DFT results

1. Ba2MgF6 [I4/mmm], +2.25% shear strain between [001] and [100]: hybrid DFT (HSE06) mean NN distance 2.239 Å, d_min(Ba–first shell) 2.581 Å, longest Ba bond length in the first coordination shell 3.271 Å